Calculated properties

monoclinic BaCa4O5 [C2/m] was studied in rigid-ion Morse (force field), where its unit cell volume equals 297.4 Å³ and its number of formula units Z equals 2.
NaTlZn2F6 [Pmc21] was studied in r2SCAN, where its unit cell volume (20 atoms) equals 261.6 Å³.
Within r2SCAN, Hg2SeS [P-4m2] is found to have a unit cell volume of 111.6 Å³ and a number of atoms in the cell of 4.
orthorhombic CsCu2Te4V [Ama2] was studied in r2SCAN+rVV10, where its unit cell volume equals 983.7 Å³ and its number of formula units Z equals 4.
Within PW91, trigonal Al6As2P3Sb [P3m1] is found to have a unit cell volume of 282.1 Å³ and a number of formula units Z of 1.
Within r2SCAN+rVV10, monoclinic Cu2Ga2Se3Te [C2] is found to have a unit cell volume of 365.0 Å³, a number of formula units Z of 2 and a volume per atom of 22.81 Å³.
Within r2SCAN, orthorhombic yttrium [Fmm2] is found to have a unit cell volume of 402.2 Å³ and a number of atoms in the cell of 12.
Within PBEsol, tetragonal Au4Ca2GaGe3 [P-4m2] is found to have a unit cell volume of 200.0 Å³, a number of atoms in the cell of 10 and a volume per atom of 20.00 Å³.
monoclinic N3Nb2V4 [C2] was studied in HSE06, where its unit cell volume (18 atoms) equals 201.3 Å³.
Within MS2, orthorhombic Hf4ScTi [Amm2] is found to have a unit cell volume of 253.2 Å³ and a number of formula units Z of 2.
Within PBEsol, tetragonal AlNi2Ta [P4/mmm] is found to have a unit cell volume (4 atoms) of 51.00 Å³ and a volume per atom of 12.75 Å³.
Within LAK, trigonal CGeSi2 [P3m1] is found to have a unit cell volume of 62.64 Å³, a number of formula units Z of 1 and a volume per atom of 15.66 Å³.